Calculated properties

Task: estimate the hybrid DFT (HSE06) result for Hf8NbC6 (C2/m, No. 12) (remark: doubtful: it includes the strain energy of another functional's geometry).
Answer: enthalpy of mixing ΔH_mix from the R-3m end members Hf3C2 and Nb3C2 8.372 meV/atom